Simulation summary

monoclinic ordered Tl₂Se₀.₅S₀.₅ in C2/m, monoclinic by r2SCAN+rVV10 → energy above hull (E_hull) 19 meV per atom, cohesive energy per atom 2.93 eV/atom, total DOS at the Fermi energy 0.06 per eV per atom, band value of the electronic specific heat coefficient 0.39 mJ/(mol K²), theoretical density 8.36 g/cm³, ΔEf with SOC -0.336 eV/atom
1T-PdSe2 in P-3m1 by PBEsol+DMFT → Sommerfeld constant 3.051 mJ/(mol K²)